{"formula": "ReCo2Si", "sg": "Fm-3m", "xc": "PBEsol+DMFT", "electronic heat capacity coefficient γ [mJ/(mol K²)]": 20.432}
{"formula": "IrO2 (iridium dioxide)", "sg": "Pa-3", "xc": "r²SCAN", "heat capacity at constant pressure at 300 K [J/(mol K)]": 53.7, "specific heat at 300 K [J/(g K)]": 0.239, "electrons part of heat capacity [J/(mol K)]": 1.2, "experiment": "IrO2 (P42/mnm): heat capacity 57.3 J/(mol K) (298 K)"}
{"formula": "CaPdBi", "sg": "Pnma", "case": "(100) surface, 7.4 Å film", "xc": "PBEsol+DMFT", "electronic heat capacity coefficient γ [mJ/(mol K²)]": 3.846}
{"formula": "Sc4Pd2AgIn", "sg": "R-3m", "xc": "r²SCAN", "energy above hull [meV/atom]": 44, "cohesive energy [eV/atom]": 4.33, "states at Fermi level [per eV per atom]": 0.62, "unenhanced Sommerfeld coefficient [mJ/(mol K²)]": 11.60, "density [g/cm³]": 6.56}
{"formula": "MoCuAl", "sg": "Imma", "xc": "PBEsol+DMFT", "electronic heat capacity coefficient γ [mJ/(mol K²)]": 3.111}
{"formula": "Sr6Zn2Sn", "sg": "Immm", "xc": "r²SCAN", "energy above hull [meV/atom]": 45, "cohesive energy [eV/atom]": 2.18, "states at Fermi level [per eV per atom]": 0.57, "unenhanced Sommerfeld coefficient [mJ/(mol K²)]": 11.97, "density [g/cm³]": 3.77, "formation energy with spin-orbit coupling [eV/atom]": -0.295}
{"formula": "AuCr2Se4", "sg": "Fd-3m", "xc": "r²SCAN", "vibrational entropy (50 K) [J/(mol K)]": 32.9, "vibrational entropy (100 K) [J/(mol K)]": 91.7, "vibrational entropy (200 K) [J/(mol K)]": 186.2, "vibrational entropy (298 K) [J/(mol K)]": 250.6, "vibrational entropy (600 K) [J/(mol K)]": 368.9, "vibrational entropy (1000 K) [J/(mol K)]": 457.1}
{"formula": "MgTa5Ru6", "sg": "Immm", "xc": "r²SCAN", "energy above hull [meV/atom]": 39, "cohesive energy [eV/atom]": 7.03, "states at Fermi level [per eV per atom]": 0.79, "unenhanced Sommerfeld coefficient [mJ/(mol K²)]": 22.3, "density [g/cm³]": 13.72, "formation energy with spin-orbit coupling [eV/atom]": -0.436}
{"formula": "LiHg2I", "sg": "Cmcm", "xc": "r2SCAN+rVV10", "energy above hull [meV/atom]": 81, "cohesive energy [eV/atom]": 1.74, "states at Fermi level [per eV per atom]": 0.10, "unenhanced Sommerfeld coefficient [mJ/(mol K²)]": 0.92, "density [g/cm³]": 7.90, "formation energy with spin-orbit coupling [eV/atom]": -0.586}
{"formula": "Ba2LaAg", "sg": "P4mm", "xc": "r²SCAN", "energy above hull [meV/atom]": 57, "cohesive energy [eV/atom]": 2.80, "states at Fermi level [per eV per atom]": 0.85, "unenhanced Sommerfeld coefficient [mJ/(mol K²)]": 7.96, "density [g/cm³]": 5.04}
{"formula": "B19 TiPd", "xc": "PBEsol+DMFT", "electronic heat capacity coefficient γ [mJ/(mol K²)]": 7.024}
{"formula": "CaSc2Au3", "sg": "P4/mmm", "xc": "r2SCAN, harmonic", "ratio of the lowest phonon gap's upper edge to its lower (1 if there is no gap) by r2SCAN": 1, "zero-point energy by r2SCAN [meV per atom]": 22.2, "vibrational entropy at 298 K by r2SCAN [J/(mol K)]": 264.6}
{"formula": "CuV(PO4)2", "sg": "P21/m", "xc": "r²SCAN", "isochoric heat capacity (50 K) [J/(mol K)]": 23, "isochoric heat capacity (100 K) [J/(mol K)]": 71, "isochoric heat capacity (200 K) [J/(mol K)]": 146, "isochoric heat capacity (298 K) [J/(mol K)]": 193, "isochoric heat capacity (600 K) [J/(mol K)]": 259, "isochoric heat capacity (1000 K) [J/(mol K)]": 283}
{"formula": "Ba2AlTaO6 (barium aluminum tantalate)", "sg": "R-3m", "xc": "r²SCAN", "vibrational entropy (50 K) [J/(mol K)]": 18, "vibrational entropy (100 K) [J/(mol K)]": 61, "vibrational entropy (200 K) [J/(mol K)]": 146, "vibrational entropy (298 K) [J/(mol K)]": 217, "vibrational entropy (600 K) [J/(mol K)]": 368, "vibrational entropy (1000 K) [J/(mol K)]": 490}
{"formula": "FeNiSe4", "sg": "C2/m", "xc": "PBEsol+DMFT", "electronic heat capacity coefficient γ [mJ/(mol K²)]": 30.378}
{"formula": "CaSO4", "sg": "I41/amd", "xc": "PBEsol", "entropy at 298.15 K [J/(mol K)]": 102.00, "experiment": "CaSO4 (beta soluble): standard entropy 108.37 J/(mol K)"}
{"formula": "Na2CuSbS4", "sg": "Amm2", "case": "biaxially strained by +3% in the (001) plane", "xc": "PBEsol+DMFT", "electronic heat capacity coefficient γ [mJ/(mol K²)]": 9.792}
{"formula": "Y6Mg23S", "sg": "Fm-3m", "xc": "r²SCAN", "energy above hull [meV/atom]": 0.0, "cohesive energy [eV/atom]": 2.47, "states at Fermi level [per eV per atom]": 0.59, "unenhanced Sommerfeld coefficient [mJ/(mol K²)]": 41.4, "density [g/cm³]": 2.59}
{"formula": "Ti3CN2", "sg": "P4/nmm", "xc": "PBEsol+DMFT", "electronic heat capacity coefficient γ [mJ/(mol K²)]": 5.598}
{"formula": "η-carbide W4Fe2C", "xc": "r²SCAN", "energy above hull [meV/atom]": 107, "cohesive energy [eV/atom]": 6.92, "states at Fermi level [per eV per atom]": 0.55, "unenhanced Sommerfeld coefficient [mJ/(mol K²)]": 9.17, "density [g/cm³]": 15.65, "formation energy with spin-orbit coupling [eV/atom]": 0.069}
{"formula": "Ba2Ta2TeO10", "sg": "Pbca", "xc": "r²SCAN", "vibrational entropy (50 K) [J/(mol K)]": 34, "vibrational entropy (100 K) [J/(mol K)]": 102, "vibrational entropy (200 K) [J/(mol K)]": 226, "vibrational entropy (298 K) [J/(mol K)]": 330, "vibrational entropy (600 K) [J/(mol K)]": 554, "vibrational entropy (1000 K) [J/(mol K)]": 735}
{"formula": "Sr3Mn2FeO9", "sg": "P-3m1", "xc": "r2SCAN+U", "vibrational entropy (50 K) [J/(mol K)]": 15, "vibrational entropy (100 K) [J/(mol K)]": 72, "vibrational entropy (200 K) [J/(mol K)]": 204, "vibrational entropy (298 K) [J/(mol K)]": 316, "vibrational entropy (600 K) [J/(mol K)]": 549, "vibrational entropy (1000 K) [J/(mol K)]": 734}
{"formula": "Y10RuAg3", "sg": "P63/mmc", "xc": "r²SCAN", "energy above hull [meV/atom]": 0.0, "cohesive energy [eV/atom]": 4.25, "states at Fermi level [per eV per atom]": 0.87, "unenhanced Sommerfeld coefficient [mJ/(mol K²)]": 28.7, "density [g/cm³]": 5.75}
{"formula": "RhCuAl2", "sg": "P4/mmm", "xc": "PBEsol", "lowest optical phonon at the zone centre (negative if imaginary) [cm⁻¹]": 134.6, "mean linear thermal expansion coefficient at 300 K [10⁻⁶/K]": 12.41, "mean Grüneisen parameter at 300 K": 2.128, "heat capacity at constant pressure at 300 K [J/(mol K)]": 93.44, "entropy at 298.15 K [J/(mol K)]": 113.24}
{"formula": "NiAu3", "sg": "P4/mmm", "xc": "r²SCAN", "energy above hull [meV/atom]": 54, "cohesive energy [eV/atom]": 3.68, "states at Fermi level [per eV per atom]": 0.20, "unenhanced Sommerfeld coefficient [mJ/(mol K²)]": 1.88, "density [g/cm³]": 17.16, "formation energy with spin-orbit coupling [eV/atom]": 0.043}
{"formula": "Ca2AlMoO6", "sg": "P21/c", "xc": "r2SCAN+U", "isochoric heat capacity (50 K) [J/(mol K)]": 17, "isochoric heat capacity (100 K) [J/(mol K)]": 68, "isochoric heat capacity (200 K) [J/(mol K)]": 147, "isochoric heat capacity (298 K) [J/(mol K)]": 189, "isochoric heat capacity (600 K) [J/(mol K)]": 231, "isochoric heat capacity (1000 K) [J/(mol K)]": 242}
{"formula": "MgLaNi2P2", "sg": "P-3m1", "case": "biaxially strained by -1.5% in the (11-20) plane", "xc": "PBEsol+DMFT", "electronic heat capacity coefficient γ [mJ/(mol K²)]": 7.830}
{"formula": "Sc2Ir2Ga3Ge", "sg": "Cm", "xc": "r²SCAN", "energy above hull [meV/atom]": 44, "cohesive energy [eV/atom]": 5.13, "states at Fermi level [per eV per atom]": 0.48, "unenhanced Sommerfeld coefficient [mJ/(mol K²)]": 9.04, "density [g/cm³]": 9.42, "formation energy with spin-orbit coupling [eV/atom]": -0.789}
{"formula": "Ag2Al2Te3Se", "sg": "C2", "xc": "r2SCAN+rVV10", "isochoric heat capacity (50 K) [J/(mol K)]": 86.4, "isochoric heat capacity (100 K) [J/(mol K)]": 136.8, "isochoric heat capacity (200 K) [J/(mol K)]": 175.2, "isochoric heat capacity (298 K) [J/(mol K)]": 187.2, "isochoric heat capacity (600 K) [J/(mol K)]": 196.0, "isochoric heat capacity (1000 K) [J/(mol K)]": 198.4}
{"formula": "BaZnAsF", "sg": "P4/nmm", "xc": "PBEsol", "mean linear thermal expansion coefficient at 300 K [10⁻⁶/K]": 16.36, "mean Grüneisen parameter at 300 K": 1.432, "heat capacity at constant pressure at 300 K [J/(mol K)]": 96.92, "entropy at 298.15 K [J/(mol K)]": 145.36}
{"formula": "Li2Sr2Ge3", "sg": "Cmcm", "xc": "r²SCAN", "energy above hull [meV/atom]": 17, "cohesive energy [eV/atom]": 3.20, "states at Fermi level [per eV per atom]": 0.39, "unenhanced Sommerfeld coefficient [mJ/(mol K²)]": 6.44, "density [g/cm³]": 4.13}
{"formula": "NdCu3Al4O12", "sg": "Im-3", "xc": "r2SCAN+U, harmonic", "ratio of the lowest phonon gap's upper edge to its lower (1 if there is no gap) by r2SCAN+U": 1, "zero-point energy by r2SCAN+U [meV per atom]": 80.6, "vibrational entropy at 298 K by r2SCAN+U [J/(mol K)]": 268}